HSE06 run on minium (Pb₃O₄), (100) surface plane, Pb (out of PbO₂) termination above 2 O (out of PbO₂) and Pb, from the bulk band edges finished: surface ionization potential (IP) = 5.24 eV
r²SCAN run on FeYbB₄ (space group No. 55) (remark: metallic, and in good metals electrons carry most of the heat) finished: K/μ = 1.00, longitudinal wave speed c_L = 7.43 km s⁻¹, transverse wave speed c_T = 4.86 km s⁻¹, average acoustic velocity = 5.33 km s⁻¹, characteristic Debye temperature Θ = 758 K, minimum lattice contribution to the thermal conductivity = 2.2 W/(m K)
rev-vdW-DF2 run on PdGe₂TeS₄Se (space group No. 1) (remark: doubtful: it includes the strain energy of another functional's geometry) finished: heat of formation = -0.28 eV atom⁻¹
r²SCAN run on NaCr2S4 (space group P2/m), (001) surface finished: E_vac − E_F = 2.94 eV
r2SCAN+rVV10 run on AgTlRbBr₆ (space group No. 5) finished: minimum Ag–Br interatomic distance = 2.60 Å, minimum Tl–Br interatomic distance = 2.66 Å, minimum Rb–Br interatomic distance = 3.34 Å
r²SCAN run on RuSrO₃ (space group No. 8) finished: minimum Ru–O interatomic distance = 1.93 Å, minimum Sr–O interatomic distance = 2.55 Å
r²SCAN run on Fe10ZnAl5 (space group I422) finished: magnetization M = 0.00 μB per atom
r2SCAN+rVV10, averaged at 300 K run on Mg₂GeS₄ (space group No. 227) finished: mean hole effective mass m_h* = 0.98 mₑ